Simulation summary

When MgSiP2 (Pna21) (at 600 K) is calculated with DFT (r2SCAN), the lattice thermal conductivity within one 100 nm grain (a) is 5.2 W/(m K), the lattice thermal conductivity within one 100 nm grain (b) is 5.8 W/(m K) and the lattice thermal conductivity within one 100 nm grain (c) is 5.2 W/(m K).